[DFT-r2SCAN] Sc3ZrS4 (P2/c): ω_p = 4.74 eV, √⟨v_F²⟩ = 5.52 ×10⁵ m/s, ρλ = 12.9 ×10⁻¹⁶ Ω m², lowest plasma frequency ω_p = 4.14 eV, maximum plasma frequency = 5.39 eV, product of bulk resistivity and mean free path (ρ_0λ) along the optimal axis = 10.0 ×10⁻¹⁶ Ω m²
[DFT-r2SCAN] La8CoNiRu2 (P2/m): ω_p = 2.46 eV, √⟨v_F²⟩ = 3.20 ×10⁵ m/s, ρλ = 28.1 ×10⁻¹⁶ Ω m², lowest plasma frequency ω_p = 2.19 eV, maximum plasma frequency = 2.76 eV, product of bulk resistivity and mean free path (ρ_0λ) along the optimal axis = 23.3 ×10⁻¹⁶ Ω m²
[DFT-r2SCAN] Nd3Au6Sn5 (Pmmn): ω_p = 3.30 eV, √⟨v_F²⟩ = 5.27 ×10⁵ m/s, ρλ = 25.5 ×10⁻¹⁶ Ω m², lowest plasma frequency ω_p = 2.31 eV, maximum plasma frequency = 4.30 eV, product of bulk resistivity and mean free path (ρ_0λ) along the optimal axis = 16.0 ×10⁻¹⁶ Ω m²
[DFT-r2SCAN] Sc2ZrFe4Si4 (Immm): ω_p = 1.60 eV, √⟨v_F²⟩ = 1.74 ×10⁵ m/s, ρλ = 35.8 ×10⁻¹⁶ Ω m², lowest plasma frequency ω_p = 1.31 eV, maximum plasma frequency = 1.93 eV, product of bulk resistivity and mean free path (ρ_0λ) along the optimal axis = 26.0 ×10⁻¹⁶ Ω m²
[DFT-r2SCAN] orthorhombic Au₄In₃Ge (#25): ω_p = 6.10 eV, √⟨v_F²⟩ = 9.86 ×10⁵ m/s, ρλ = 13.6 ×10⁻¹⁶ Ω m², lowest plasma frequency ω_p = 4.98 eV, maximum plasma frequency = 6.70 eV, product of bulk resistivity and mean free path (ρ_0λ) along the optimal axis = 11.5 ×10⁻¹⁶ Ω m²
[DFT-r2SCAN] CaZnAl (R-3m): ω_p = 3.74 eV, √⟨v_F²⟩ = 5.25 ×10⁵ m/s, ρλ = 19.3 ×10⁻¹⁶ Ω m², lowest plasma frequency ω_p = 3.34 eV, maximum plasma frequency = 3.93 eV, product of bulk resistivity and mean free path (ρ_0λ) along the optimal axis = 17.6 ×10⁻¹⁶ Ω m²
[DFT-r2SCAN] C14 NbMn₂: ω_p = 1.96 eV, √⟨v_F²⟩ = 1.69 ×10⁵ m/s, ρλ = 23.9 ×10⁻¹⁶ Ω m², lowest plasma frequency ω_p = 1.86 eV, maximum plasma frequency = 2.15 eV, product of bulk resistivity and mean free path (ρ_0λ) along the optimal axis = 20.0 ×10⁻¹⁶ Ω m²
[r²SCAN+rVV10] tetragonal SmAuBi₂ (#129): ω_p = 4.79 eV, √⟨v_F²⟩ = 8.55 ×10⁵ m/s, ρλ = 20.6 ×10⁻¹⁶ Ω m², lowest plasma frequency ω_p = 3.51 eV, maximum plasma frequency = 5.32 eV, product of bulk resistivity and mean free path (ρ_0λ) along the optimal axis = 17.8 ×10⁻¹⁶ Ω m²